Sr2Cu2Al in R-3m by r²SCAN+rVV10 -> monolayer thickness t (top to bottom atomic plane) 5.02 Å, layer strain upon isolation from the bulk 0.7 %, center-to-center distance between adjacent layers in the bulk 9.20 Å, shortest distance between atoms in adjacent layers 4.04 Å